DFT results

Formula & Space group & Theory & Result & measured \\
\hline
Ta7Cr6 & No. 166 & DFT-r2SCAN & hull distance 84 meV/atom; atomisation energy per atom 5.82 eV/atom; DOS at EF 0.84 per eV per atom; unrenormalised electronic heat capacity coefficient 25.9 mJ/(mol K²); mass per unit volume 13.23 g/cm^3; formation enthalpy with spin-orbit coupling 0.072 eV/atom & - \\
Na4InPu3S8 & No. 166 & DFT-r2SCAN & hull distance 21 meV/atom; atomisation energy per atom 4.21 eV/atom; DOS at EF 0.06 per eV per atom; unrenormalised electronic heat capacity coefficient 2.1 mJ/(mol K²); mass per unit volume 5.35 g/cm^3; formation enthalpy with spin-orbit coupling -1.695 eV/atom & - \\
Ba2PdSe & No. 63 & r²SCAN+rVV10 & hull distance 54 meV/atom; atomisation energy per atom 4.33 eV/atom; DOS at EF 0.10 per eV per atom; unrenormalised electronic heat capacity coefficient 0.92 mJ/(mol K²); mass per unit volume 5.70 g/cm^3 & - \\
Ni2Pd2GeSi & No. 123 & PBEsol+DMFT & Sommerfeld constant 6.378 mJ/(mol K²) & - \\
CaCu2SiS2Se2 & No. 42 & PET-OMAD-S (machine-learned potential) & lowest Γ-point phonon frequency excluding acoustic modes (imaginary reported as negative) 46.98 cm^-1; mean linear thermal expansivity at 300 K 11.12 10⁻⁶/K; Grüneisen parameter at 300 K 1.073; heat capacity Cp at 300 K 183.36 J/(mol K); entropy at 298.15 K 268.48 J/(mol K) & - \\
NiCuAu & No. 63 & DFT-r2SCAN & hull distance 87 meV/atom; atomisation energy per atom 3.94 eV/atom; DOS at EF 0.58 per eV per atom; unrenormalised electronic heat capacity coefficient 4.08 mJ/(mol K²); mass per unit volume 13.42 g/cm^3; formation enthalpy with spin-orbit coupling 0.034 eV/atom & - \\
Ca2NiPt4Sb3 & No. 115 & DFT-r2SCAN & hull distance 98 meV/atom; atomisation energy per atom 4.61 eV/atom; DOS at EF 0.48 per eV per atom; unrenormalised electronic heat capacity coefficient 11.3 mJ/(mol K²); mass per unit volume 10.1 g/cm^3; formation enthalpy with spin-orbit coupling -0.666 eV/atom & - \\
Hf6ZnAl & P4/mmm & DFT-r2SCAN & hull distance 44 meV/atom; atomisation energy per atom 5.57 eV/atom; DOS at EF 0.86 per eV per atom; unrenormalised electronic heat capacity coefficient 16.16 mJ/(mol K²); mass per unit volume 12.12 g/cm^3; formation enthalpy with spin-orbit coupling -0.157 eV/atom & - \\
LaPd3Pt2 & No. 191 & DFT-r2SCAN & hull distance 45 meV/atom; atomisation energy per atom 5.27 eV/atom; DOS at EF 0.79 per eV per atom; unrenormalised electronic heat capacity coefficient 11.10 mJ/(mol K²); mass per unit volume 12.64 g/cm^3; formation enthalpy with spin-orbit coupling -0.654 eV/atom & - \\
silver(II) oxide (AgO) & No. 131 & DFT-r2SCAN & lowest Γ-point phonon frequency excluding acoustic modes (imaginary reported as negative) 115.9 cm^-1; mean linear thermal expansivity at 300 K 3.139 10⁻⁶/K; Grüneisen parameter at 300 K 0.413; heat capacity Cp at 300 K 44.24 J/(mol K); entropy at 298.15 K 59.26 J/(mol K) & AgO (P21/c): heat capacity = 44 J/(mol K) (298 K), standard entropy = 13.81 cal/(mol K) (298 K) \\
NbGeTe4 & No. 36 & PBEsol+DMFT & Sommerfeld constant 8.718 mJ/(mol K²) & - \\
Sr2AgGa3 & No. 69 & DFT-r2SCAN & hull distance 43 meV/atom; atomisation energy per atom 2.98 eV/atom; DOS at EF 0.43 per eV per atom; unrenormalised electronic heat capacity coefficient 6.12 mJ/(mol K²); mass per unit volume 5.30 g/cm^3 & - \\
EuYRh2B2N2 & No. 99 & DFT-r2SCAN & hull distance 5 meV/atom; atomisation energy per atom 6.08 eV/atom; DOS at EF 0.56 per eV per atom; unrenormalised electronic heat capacity coefficient 10.48 mJ/(mol K²); mass per unit volume 7.89 g/cm^3 & - \\
Mn10CuGe5 & No. 97 & DFT-r2SCAN & hull distance 21 meV/atom; atomisation energy per atom 3.63 eV/atom; DOS at EF 0.33 per eV per atom; unrenormalised electronic heat capacity coefficient 12.6 mJ/(mol K²); mass per unit volume 7.05 g/cm^3 & - \\
YbCo5P3 & Pnma & DFT-r2SCAN & hull distance 0.0 meV/atom; atomisation energy per atom 4.71 eV/atom; DOS at EF 0.58 per eV per atom; unrenormalised electronic heat capacity coefficient 12.24 mJ/(mol K²); mass per unit volume 8.71 g/cm^3; formation enthalpy with spin-orbit coupling -0.741 eV/atom & - \\
BaNi2P2 & I4/mmm & PBEsol+DMFT & Sommerfeld constant 8.980 mJ/(mol K²) & - \\
η-Hf3N2 & - & DFT-r2SCAN & hull distance 0.0 meV/atom; atomisation energy per atom 7.34 eV/atom; DOS at EF 0.25 per eV per atom; unrenormalised electronic heat capacity coefficient 2.95 mJ/(mol K²); mass per unit volume 13.5 g/cm^3; formation enthalpy with spin-orbit coupling -1.608 eV/atom & - \\
potassium trifluoroargentate(II) (KAgF3) & No. 62 & DFT-r2SCAN & phonon entropy at 50 K 19.0 J/(mol K); phonon entropy at 100 K 58.5 J/(mol K); phonon entropy at 200 K 122.0 J/(mol K); phonon entropy at 298 K 166.0 J/(mol K); phonon entropy at 600 K 249.0 J/(mol K); phonon entropy at 1000 K 312.0 J/(mol K) & - \\
Rb2Si4O9 & No. 176 & DFT-r2SCAN & heat capacity at 50 K and constant volume 42 J/(mol K); heat capacity at 100 K and constant volume 99 J/(mol K); heat capacity at 200 K and constant volume 186 J/(mol K); heat capacity at 298 K and constant volume 243 J/(mol K); heat capacity at 600 K and constant volume 324 J/(mol K); heat capacity at 1000 K and constant volume 354 J/(mol K) & Rb2Si4O9 (phase not stated): heat capacity = 64.742 cal/(mol K) (298 K) \\
Nb7B4C4 & No. 71 & DFT-r2SCAN & hull distance 0.0 meV/atom; atomisation energy per atom 7.44 eV/atom; DOS at EF 0.19 per eV per atom; unrenormalised electronic heat capacity coefficient 6.9 mJ/(mol K²); mass per unit volume 7.51 g/cm^3 & - \\
RhAg7 & Fm-3m & PBEsol+DMFT & Sommerfeld constant 9.128 mJ/(mol K²) & - \\
SrMg5Bi4 & No. 164 & r²SCAN+rVV10 & phonon entropy at 50 K 75 J/(mol K); phonon entropy at 100 K 175 J/(mol K); phonon entropy at 200 K 319 J/(mol K); phonon entropy at 298 K 412 J/(mol K); phonon entropy at 600 K 582 J/(mol K); phonon entropy at 1000 K 709 J/(mol K) & - \\
BaSrZn2Ge2 & No. 164 & DFT-r2SCAN & hull distance 0.0 meV/atom; atomisation energy per atom 3.04 eV/atom; DOS at EF 0.18 per eV per atom; unrenormalised electronic heat capacity coefficient 2.52 mJ/(mol K²); mass per unit volume 5.34 g/cm^3 & - \\
Sr2Zn2Ge & C2/m & DFT-r2SCAN & hull distance 57 meV/atom; atomisation energy per atom 2.52 eV/atom; DOS at EF 0.37 per eV per atom; unrenormalised electronic heat capacity coefficient 4.35 mJ/(mol K²); mass per unit volume 4.64 g/cm^3 & - \\
ScMgAuZn & No. 216 & DFT-r2SCAN & hull distance 0.0 meV/atom; atomisation energy per atom 3.23 eV/atom; DOS at EF 0.52 per eV per atom; unrenormalised electronic heat capacity coefficient 4.88 mJ/(mol K²); mass per unit volume 7.70 g/cm^3; formation enthalpy with spin-orbit coupling -0.587 eV/atom & - \\
HfWMn2 & No. 123 & DFT-r2SCAN & hull distance 198 meV/atom; atomisation energy per atom 5.14 eV/atom; DOS at EF 0.25 per eV per atom; unrenormalised electronic heat capacity coefficient 2.40 mJ/(mol K²); mass per unit volume 13.74 g/cm^3; formation enthalpy with spin-orbit coupling 0.050 eV/atom & - \\
Ru3CuGa4 & No. 47 & DFT-r2SCAN & hull distance 10 meV/atom; atomisation energy per atom 4.59 eV/atom; DOS at EF 0.23 per eV per atom; unrenormalised electronic heat capacity coefficient 4.40 mJ/(mol K²); mass per unit volume 9.94 g/cm^3 & - \\
SrCo2Al3 & No. 191 & PBEsol+DMFT & Sommerfeld constant 15.732 mJ/(mol K²) & - \\
Zr8CrFe2Pt & No. 21 & PBEsol+DMFT & Sommerfeld constant 42.50 mJ/(mol K²) & - \\
AgAuP3 & No. 12 & DFT-r2SCAN & heat capacity at 50 K and constant volume 40.0 J/(mol K); heat capacity at 100 K and constant volume 65.0 J/(mol K); heat capacity at 200 K and constant volume 96.5 J/(mol K); heat capacity at 298 K and constant volume 109.5 J/(mol K); heat capacity at 600 K and constant volume 120.5 J/(mol K); heat capacity at 1000 K and constant volume 123.0 J/(mol K) & - \\
AgCuIrO4 & No. 74 & DFT-r2SCAN & hull distance 67 meV/atom; atomisation energy per atom 4.24 eV/atom; DOS at EF 0.40 per eV per atom; unrenormalised electronic heat capacity coefficient 6.65 mJ/(mol K²); mass per unit volume 8.28 g/cm^3; formation enthalpy with spin-orbit coupling -0.649 eV/atom & - \\
ZrIr4Sn6 & No. 121 & DFT-r2SCAN & hull distance 147 meV/atom; atomisation energy per atom 5.19 eV/atom; DOS at EF 0.35 per eV per atom; unrenormalised electronic heat capacity coefficient 9.0 mJ/(mol K²); mass per unit volume 11.25 g/cm^3; formation enthalpy with spin-orbit coupling -0.288 eV/atom & - \\